First-principles data

stibioclaudetite (SbAsO3) (space group No. 14) | r2SCAN+D4 | calculated bandgap 3.86 eV